Calculated properties

AgCuIn2Se4 [I-42m] by PET-OMat-S (machine-learned potential) → volume of the unit cell 433.0 Å³, number of formula units Z 2
Y2In [P63/mmc] by PBEsol → volume of the unit cell 163.4 Å³, number of atoms in the cell 6
tetragonal Al<sub>3</sub>CuGd [I4mm, #107] by PBEsol → volume of the unit cell 180.2 Å³, number of atoms in the cell 10
hexagonal SnPdSc [P-62c, #190] by r2SCAN → volume of the unit cell 349.4 Å³, number of atoms in the cell 18